DFT results

| Formula | Symmetry | System | Theory | Volume [Å³/atom] |
|---|---|---|---|---|
| BaMn2As2O | P4/mmm | - | GGA-PBEsol | 17.7 |
| Ru3Al2Si | Cmmm | - | r2SCAN meta-GGA | 12.9 |
| BeHg4Se5 | I-4 | +1% biaxial strain in the (001) plane | PET-OMAD-S (machine-learned potential) | 25.9 |
| NiZnSi | F-43m | - | r2SCAN meta-GGA | 13.7 |